Compound	Functional	Remark	Ideal work of separation [J m-2]
bilayer MnPSe$_3$	r²SCAN+rVV10	this method failed a lab check: work of separation	0.256